First-principles data

formula	symmetry	system	functional	lowest Γ-point phonon frequency excluding acoustic modes (imaginary reported as negative) [1/cm]
Ba2Pb2As2O	I4/mmm	lattice fixed to that of Ba2Ca2As2O	r2SCAN	-65.61